Calculated properties

Task: estimate the GGA-PBEsol result for cubic Y₃ScO (space group Pm3̄m).
Answer: unit cell volume (5 atoms) 110.5 Å³ and volume per atom 22.10 Å³

Q: What does PET-OMat-S (machine-learned potential) give for trigonal TaRuVN₃ (space group P3)?
A: The unit cell volume is 126.7 Å³ and the number of atoms in the cell is 12.

Task: estimate the GGA-PBE result for Pt3Ge2 (space group Cmcm).
Answer: unit cell volume (Z = 4) 333.1 Å³

Task: estimate the PET-OMat-S (machine-learned potential) result for Pb4S3Se (space group Pmmn).
Answer: unit cell volume (16 atoms) 444.9 Å³